compound  space group  system  method  result  observed
intermetallic Ca2Au2Al  C2/c, #15  -  DFT-PBEsol  softest optical mode frequency at q = 0 (negative if unstable) 49.80 cm-1  -
Cd3Hg2S5 (cadmium mercury sulfide)  R3m, #160  -  hybrid DFT (HSE06)  softest optical mode frequency at q = 0 (negative if unstable) 24.13 cm-1  -
scheelite-type CaMoO4  I41/a  +2% biaxial strain in the (001) plane  DFT-PBEsol  softest optical mode frequency at q = 0 (negative if unstable) 112.6 cm-1; average high-frequency dielectric constant 4.013; n_∞ (orientational average) 2.003; birefringence (n_e − n_o) 0.007  unstrained CaMoO4 (powellite, I41/a): size of the birefringence = 0.011 (at 589 nm); unstrained CaMoO4 (powellite, tetragonal, I41/a): refractive index = 1.974 (at 589 nm)
Li2TlAsS4  I-42m, #121  -  DFT (LDA)  softest optical mode frequency at q = 0 (negative if unstable) 50.06 cm-1; E_onset (α = 10 μm⁻¹) 2.409 eV; 589 nm reflectivity 27.33 %; n at 589 nm 3.157; extinction coefficient k at 589 nm 0.311; n at 193 nm 1.641  -